hexagonal Sc$_{2}$Co$_{3}$Ir (P6$_{3}$/mmc, No. 194) / r²SCAN / net magnetic moment: 0.00 μB/formula unit
tetragonal NdDyBiO$_{4}$Br (P4mm, No. 99) / HSE06 (remark: 4f moments left out) / net magnetic moment: 0.00 μB/formula unit
tetragonal Hf$_{2}$NbMn$_{3}$ (P4/mmm, No. 123) / LDA (remark: another spin order may be lower) / net magnetic moment: 1.13 μB/formula unit
cubic SrMg$_{2}$F$_{6}$ (Fm$\bar{3}$m, No. 225) / HSE06 / net magnetic moment: 0.00 μB/formula unit
HfFe6Ge6-type LuMn$_{6}$Sn$_{6}$ / r²SCAN (remark: other calculations of this phase find no net moment) / net magnetic moment: 17.61 μB/formula unit
orthorhombic Y$_{2}$ScTc$_{2}$Si$_{3}$ (Cmcm, No. 63) / r²SCAN / net magnetic moment: 0.00 μB/formula unit
cubic PtAsS (P2$_{1}$3, No. 198) / r²SCAN / net magnetic moment: 0.00 μB/formula unit
GaThN (Cmcm) / r²SCAN+rVV10 / net magnetic moment: 0.00 μB/formula unit
orthorhombic BaCdAl (Pnma, No. 62) / r²SCAN+rVV10 / net magnetic moment: 0.00 μB/formula unit
orthorhombic W$_{4}$Mn$_{3}$Cr$_{5}$Ge$_{2}$Si$_{2}$ (Fmm2, No. 42) / mBEEF (remark: another spin order may be lower) / net magnetic moment: 10.71 μB/formula unit
tetragonal Sr$_{2}$Mn$_{3}$As$_{2}$O$_{2}$ (I4/mmm, No. 139) / r²SCAN / net magnetic moment: 0.00 μB/formula unit
NaMn2Cl6 (C2/m) / r²SCAN+U / net magnetic moment: 9.0 μB/formula unit